{"formula": "ZrS (zirconium monosulfide)", "sg": "F4̄3m, #216", "xc": "HSE06 hybrid DFT", "unit cell volume (Z = 4) [Å³]": 186.1}
{"formula": "Hg₃Se₂Te", "sg": "Cm, #8", "xc": "vdW-DF-C09", "unit cell volume [Å³]": 374.5, "number of atoms in the cell": 12, "volume per atom [Å³]": 31.21}